Simulation summary

Task: estimate the PBEsol+DMFT result for LaPtPdAl2 (P4/nmm).
Answer: Sommerfeld coefficient γ 8.380 mJ/(mol K²)

Task: estimate the DFT (r2SCAN) result for SrLa2Pd9 (R-3m).
Answer: E_hull 32 meV/atom, E_coh 4.57 eV per atom, DOS at the Fermi level 0.40 per eV per atom, Sommerfeld parameter γ from the bare DOS at E_F 11.3 mJ/(mol K²) and ρ 9.50 g/cm^3

Q: What does PBEsol+DMFT give for NiAl4 (I4/m)?
A: The Sommerfeld coefficient γ is 5.365 mJ/(mol K²).

Q: What does DFT (r2SCAN) give for G-phase Ta6Ni16Si7?
A: The E_hull is 0.0 meV/atom, the E_coh is 5.97 eV per atom, the DOS at the Fermi level is 0.59 per eV per atom, the Sommerfeld parameter γ from the bare DOS at E_F is 40.3 mJ/(mol K²), the ρ is 10.67 g/cm^3 and the ΔE_f with SOC is -0.627 eV per atom.

Task: estimate the r²SCAN+rVV10 result for Hg2NbBr5 (I4mm).
Answer: E_hull 118 meV/atom, E_coh 2.64 eV per atom, DOS at the Fermi level 0.22 per eV per atom, Sommerfeld parameter γ from the bare DOS at E_F 4.08 mJ/(mol K²), ρ 5.78 g/cm^3 and ΔE_f with SOC -0.665 eV per atom

Q: What does PBEsol+DMFT give for TiAlGe (P-62m) (on the lattice of ScAlGe)?
A: The Sommerfeld coefficient γ is 8.985 mJ/(mol K²).

Task: estimate the DFT (r2SCAN) result for chalcopyrite silver gallium telluride (AgGaTe2).
Answer: α_V/3 (300 K) 8.158 ppm/K, mode-averaged Grüneisen parameter at room temperature 0.867, C_p(300 K) 97.28 J/(mol K) and S(298.15 K) 179.00 J/(mol K)
Measurements on it find a linear thermal expansion coefficient of 4.2 10⁻⁶/K and a standard entropy of 186.8 J/(mol K) (298 K, EMF).

Task: estimate the DFT (r2SCAN) result for sodium hydrazinidoborane (NaBN2H6) (P21/c).
Answer: C_V at 50 K 21 J/(mol K), C_V at 100 K 49 J/(mol K), C_V at 200 K 80 J/(mol K), C_V at 298 K 103 J/(mol K), C_V at 600 K 155 J/(mol K) and C_V at 1000 K 193 J/(mol K)

Task: estimate the r²SCAN+rVV10 result for Ca3Ni (Cmcm).
Answer: E_hull 54 meV/atom, E_coh 2.88 eV per atom, DOS at the Fermi level 0.53 per eV per atom, Sommerfeld parameter γ from the bare DOS at E_F 4.96 mJ/(mol K²) and ρ 2.47 g/cm^3

Q: What does DFT (r2SCAN) give for Ba2PtHfO6 (Fm-3m)?
A: The C_V at 50 K is 41 J/(mol K), the C_V at 100 K is 102 J/(mol K), the C_V at 200 K is 170 J/(mol K), the C_V at 298 K is 202 J/(mol K), the C_V at 600 K is 235 J/(mol K) and the C_V at 1000 K is 244 J/(mol K).

Q: What does DFT (r2SCAN) give for NbRh (Pmma)?
A: The E_hull is 25 meV/atom, the E_coh is 6.36 eV per atom, the DOS at the Fermi level is 0.93 per eV per atom, the Sommerfeld parameter γ from the bare DOS at E_F is 4.40 mJ/(mol K²) and the ρ is 10.34 g/cm^3.

Q: What does DFT (r2SCAN) give for MgCuZn11 (C2/m)?
A: The E_hull is 37 meV/atom, the E_coh is 1.71 eV per atom, the DOS at the Fermi level is 0.33 per eV per atom, the Sommerfeld parameter γ from the bare DOS at E_F is 10.1 mJ/(mol K²) and the ρ is 7.02 g/cm^3.

Task: estimate the PBEsol+DMFT result for La3Ni2N6 (I4/mmm) (on the lattice of La3Ni2O6).
Answer: Sommerfeld coefficient γ 18.60 mJ/(mol K²)

Task: estimate the DFT-PBEsol result for Lu4O (Pm-3m).
Answer: softest optical mode frequency at q = 0 (negative if unstable) 108.8 1/cm, α_V/3 (300 K) 14.30 ppm/K, mode-averaged Grüneisen parameter at room temperature 1.637, C_p(300 K) 125.50 J/(mol K) and S(298.15 K) 207.90 J/(mol K)

Task: estimate the PBEsol+DMFT result for La3CoAl3Si2 (P-62m).
Answer: Sommerfeld coefficient γ 8.739 mJ/(mol K²)

Q: What does PBEsol+DMFT give for WCo2Pt(100) (I-4m2) (5.5 Å film)?
A: The Sommerfeld coefficient γ is 69.76 mJ/(mol K²).

Task: estimate the r²SCAN+U result for SrCrAsO6 (P312).
Answer: phonon contribution to the entropy (T = 50 K) 12.6 J/(mol K), phonon contribution to the entropy (T = 100 K) 42.3 J/(mol K), phonon contribution to the entropy (T = 200 K) 106.2 J/(mol K), phonon contribution to the entropy (T = 298 K) 163.8 J/(mol K), phonon contribution to the entropy (T = 600 K) 294.3 J/(mol K) and phonon contribution to the entropy (T = 1000 K) 402.3 J/(mol K)

Q: What does PBEsol+DMFT give for NbPt2 (Cmcm)?
A: The Sommerfeld coefficient γ is 3.963 mJ/(mol K²).

Task: estimate the PBEsol+DMFT result for FeAl6Ge2 (P-62m).
Answer: Sommerfeld coefficient γ 6.840 mJ/(mol K²)

Q: What does PBEsol+DMFT give for α-Sr2VO4 (I4/mmm) (+0.75% biaxial strain in the (001) plane)?
A: The Sommerfeld coefficient γ is 36.015 mJ/(mol K²).

Task: estimate the DFT-PBEsol result for ZrNbCN (P4/mmm).
Answer: S(298.15 K) 72.40 J/(mol K)

Q: What does PBEsol+DMFT give for CrFe5Al4 (P4/mmm) (+1.5% uniaxial strain along [001])?
A: The Sommerfeld coefficient γ is 47.73 mJ/(mol K²).

Q: What does DFT (r2SCAN) give for Hf3Mn2In3 (P-62m)?
A: The E_hull is 49 meV/atom, the E_coh is 4.27 eV per atom, the DOS at the Fermi level is 0.53 per eV per atom, the Sommerfeld parameter γ from the bare DOS at E_F is 9.92 mJ/(mol K²), the ρ is 10.4 g/cm^3 and the ΔE_f with SOC is -0.187 eV per atom.

Q: What does DFT (r2SCAN) give for Ag2Pt3O8 (C2/m)?
A: The E_hull is 50 meV/atom, the E_coh is 3.95 eV per atom, the DOS at the Fermi level is 0.22 per eV per atom, the Sommerfeld parameter γ from the bare DOS at E_F is 6.6 mJ/(mol K²), the ρ is 9.12 g/cm^3 and the ΔE_f with SOC is -0.472 eV per atom.

Q: What does DFT (r2SCAN) give for Ni6Zn5Al (P2/m)?
A: The E_hull is 0.0 meV/atom, the E_coh is 3.56 eV per atom, the DOS at the Fermi level is 0.29 per eV per atom, the Sommerfeld parameter γ from the bare DOS at E_F is 8.2 mJ/(mol K²) and the ρ is 8.43 g/cm^3.

Q: What does DFT (r2SCAN) give for W3Rh3Pt2 (Pmmm)?
A: The E_hull is 74 meV/atom, the E_coh is 6.65 eV per atom, the DOS at the Fermi level is 0.58 per eV per atom, the Sommerfeld parameter γ from the bare DOS at E_F is 10.96 mJ/(mol K²), the ρ is 17.65 g/cm^3 and the ΔE_f with SOC is -0.197 eV per atom.

Q: What does PBEsol+DMFT give for trinickel boride (Ni3B) (I-42m)?
A: The Sommerfeld coefficient γ is 8.288 mJ/(mol K²).
Measurements on Ni3B (Pnma) find a Sommerfeld coefficient of 11.2 mJ/(mol K²) (single crystal).

Q: What does DFT (r2SCAN) give for La3IrIn (P21/m)?
A: The E_hull is 24 meV/atom, the E_coh is 4.92 eV per atom, the DOS at the Fermi level is 0.81 per eV per atom, the Sommerfeld parameter γ from the bare DOS at E_F is 9.50 mJ/(mol K²), the ρ is 7.69 g/cm^3 and the ΔE_f with SOC is -0.645 eV per atom.

Task: estimate the DFT (r2SCAN) result for Pt2Si3 (Pnma).
Answer: E_hull 14 meV/atom, E_coh 5.61 eV per atom, DOS at the Fermi level 0.19 per eV per atom, Sommerfeld parameter γ from the bare DOS at E_F 2.30 mJ/(mol K²), ρ 9.83 g/cm^3 and ΔE_f with SOC -0.524 eV per atom

Task: estimate the PBEsol+DMFT result for hexagonal titanium diboride (TiB2) (-0.75% uniaxial strain along [11-20]).
Answer: Sommerfeld coefficient γ 1.107 mJ/(mol K²)
Experimentally, unstrained TiB2 (P6/mmm) has a Sommerfeld coefficient of 1.08 mJ/(mol K²).

Q: What does PBEsol+DMFT give for Zr3TiC2Sn2 (P3m1)?
A: The Sommerfeld coefficient γ is 10.648 mJ/(mol K²).

Task: estimate the DFT (r2SCAN) result for LaMnOTe2 (C2/m).
Answer: C_V at 50 K 48.5 J/(mol K), C_V at 100 K 84.5 J/(mol K), C_V at 200 K 109.5 J/(mol K), C_V at 298 K 117.0 J/(mol K), C_V at 600 K 122.5 J/(mol K) and C_V at 1000 K 124.0 J/(mol K)